Crystal	Symmetry	Theory	Result
Bi2MgMnO6	P21/c	DFT-r2SCAN	cell volume 232.6 Å³; number of atoms in the cell 20
orthorhombic BaPtN	Cmcm	DFT-r2SCAN	unit cell volume 277.1 Å³; number of formula units Z 4